Heusler Co$_2$TiSi; DFT-r2SCAN; vibrational entropy S$_{vib}$ at T = 50 K 2.4 J/(mol K); vibrational entropy S$_{vib}$ at T = 100 K 17.6 J/(mol K); vibrational entropy S$_{vib}$ at T = 200 K 58.4 J/(mol K); vibrational entropy S$_{vib}$ at T = 298 K 91.2 J/(mol K); vibrational entropy S$_{vib}$ at T = 600 K 156.0 J/(mol K); vibrational entropy S$_{vib}$ at T = 1000 K 206.0 J/(mol K)
antimony pentoxide (Sb$_2$O$_5$) (C2/c, monoclinic); DFT-r2SCAN; vibrational entropy S$_{vib}$ at T = 50 K 4.9 J/(mol K); vibrational entropy S$_{vib}$ at T = 100 K 24.5 J/(mol K); vibrational entropy S$_{vib}$ at T = 200 K 72.8 J/(mol K); vibrational entropy S$_{vib}$ at T = 298 K 117.6 J/(mol K); vibrational entropy S$_{vib}$ at T = 600 K 218.4 J/(mol K); vibrational entropy S$_{vib}$ at T = 1000 K 302.4 J/(mol K) [experiment: standard entropy = 125.1 J/(mol K)]
K$_3$AuSn$_4$ (Pmmn, orthorhombic); DFT-r2SCAN; vibrational entropy S$_{vib}$ at T = 50 K 88.8 J/(mol K); vibrational entropy S$_{vib}$ at T = 100 K 190.4 J/(mol K); vibrational entropy S$_{vib}$ at T = 200 K 316.8 J/(mol K); vibrational entropy S$_{vib}$ at T = 298 K 394.4 J/(mol K); vibrational entropy S$_{vib}$ at T = 600 K 532.0 J/(mol K); vibrational entropy S$_{vib}$ at T = 1000 K 633.6 J/(mol K)
ordered Mg$_2$Sn$_{0.5}$Ge$_{0.5}$ (R-3m, rhombohedral); DFT-r2SCAN; vibrational entropy S$_{vib}$ at T = 50 K 8.1 J/(mol K); vibrational entropy S$_{vib}$ at T = 100 K 29.1 J/(mol K); vibrational entropy S$_{vib}$ at T = 200 K 67.8 J/(mol K); vibrational entropy S$_{vib}$ at T = 298 K 94.5 J/(mol K); vibrational entropy S$_{vib}$ at T = 600 K 144.9 J/(mol K); vibrational entropy S$_{vib}$ at T = 1000 K 182.7 J/(mol K)
elpasolite Cs$_2$NaScF$_6$ (Fm-3m, cubic); DFT-r2SCAN; vibrational entropy S$_{vib}$ at T = 50 K 35 J/(mol K); vibrational entropy S$_{vib}$ at T = 100 K 106 J/(mol K); vibrational entropy S$_{vib}$ at T = 200 K 226 J/(mol K); vibrational entropy S$_{vib}$ at T = 298 K 312 J/(mol K); vibrational entropy S$_{vib}$ at T = 600 K 476 J/(mol K); vibrational entropy S$_{vib}$ at T = 1000 K 601 J/(mol K)
ordered BaI$_{1.5}$Br$_{0.5}$ (C2/m, monoclinic); r2SCAN+rVV10; vibrational entropy S$_{vib}$ at T = 50 K 39.9 J/(mol K); vibrational entropy S$_{vib}$ at T = 100 K 81.9 J/(mol K); vibrational entropy S$_{vib}$ at T = 200 K 130.8 J/(mol K); vibrational entropy S$_{vib}$ at T = 298 K 160.2 J/(mol K); vibrational entropy S$_{vib}$ at T = 600 K 212.1 J/(mol K); vibrational entropy S$_{vib}$ at T = 1000 K 250.2 J/(mol K)
YPS (Pnma, orthorhombic); DFT-r2SCAN; vibrational entropy S$_{vib}$ at T = 50 K 4.5 J/(mol K); vibrational entropy S$_{vib}$ at T = 100 K 20.7 J/(mol K); vibrational entropy S$_{vib}$ at T = 200 K 54.6 J/(mol K); vibrational entropy S$_{vib}$ at T = 298 K 80.1 J/(mol K); vibrational entropy S$_{vib}$ at T = 600 K 129.3 J/(mol K); vibrational entropy S$_{vib}$ at T = 1000 K 166.8 J/(mol K)
LiBaP (P6$_3$/mmc, hexagonal); r2SCAN+rVV10; vibrational entropy S$_{vib}$ at T = 50 K 12.6 J/(mol K); vibrational entropy S$_{vib}$ at T = 100 K 34.2 J/(mol K); vibrational entropy S$_{vib}$ at T = 200 K 70.8 J/(mol K); vibrational entropy S$_{vib}$ at T = 298 K 96.9 J/(mol K); vibrational entropy S$_{vib}$ at T = 600 K 146.4 J/(mol K); vibrational entropy S$_{vib}$ at T = 1000 K 184.2 J/(mol K)